DFT results

compound & space group & system & theory & result \\
\hline
SrHgIn2Ge & I4mm & -1.6% biaxial strain in the (110) plane & mBEEF & average DOS within approximately ±0.2 eV of the Fermi level 0.295 states/eV per atom; energy relative to the unstrained structure 2.244 meV atom⁻¹; direction-averaged in-plane stress σip (positive for tension) -0.747 GPa \\
ordered RuSb1.5As0.5 & No. 6 & - & HSE06 & calculated smallest valence-to-conduction band separation at the same k-point 0.95 eV; calculated fundamental gap including spin–orbit effects 0.43 eV; calculated min. direct gap (incl. SOC) 0.90 eV \\
TaRbOBr2Cl2 & No. 5 & - & r2SCAN+rVV10 shifted to the HSE06 gap & E_onset (direct absorption, α = 1/μm) 3.57 eV; calculated absorption onset energy minus bandgap 0.18 eV; E_onset (direct absorption, α = 10/μm) 3.76 eV; direct-transition absorption coefficient α(589 nm) 0.00 per μm; ideal PCE at 0.5 μm absorber thickness (direct transitions only) 1.1 % \\
wurtzite aluminum nitride & No. 186 & pair made of Be incorporated on the Al sublattice and a H interstitial & HSE06 & pairing energy (isolated defects minus complex) for p-type limit, EF = Ev 0.92 eV; pairing energy (isolated defects minus complex) for EF = Ev + Eg/2 1.93 eV; pairing energy (isolated defects minus complex) for n-type limit, EF = Ec -0.48 eV; pairing energy (isolated defects minus complex) for neutral defects 4.99 eV \\